Computed values

HgAgBr2Cl (space group P2_1/m, No. 11) | r2SCAN+rVV10 | unit-cell volume (10 atoms): 276.3 Å³